| crystal | space group | functional | result |
|---|---|---|---|
| Mg2ZnF6 | Pnnm | DFT (r2SCAN) | volume of the unit cell (Z = 2) 199.4 Å³; volume per atom 11.08 Å³ |
| Ag4ScTa3 | No. 107 | HSE12 | cell volume (16 atoms) 287.8 Å³; volume per atom 17.99 Å³ |
| Dy4GaSbS9 | Aea2 | SCAN | unit cell volume (Z = 8) 2605 Å³ |
| CsGeHgRbSe4 | No. 23 | hybrid DFT (HSE06) | unit cell volume 517.7 Å³; number of formula units Z 2 |